Simulation summary

Formula; Space group; Method; Remark; ω_max(Γ) [1/cm]
IrW7; #200; PET-MAD-S 1.6 (machine-learned potential); without LO-TO splitting; 233
Cd2HgTe4Zn; #115; PET-MAD-S 1.6 (machine-learned potential); without LO-TO splitting; 174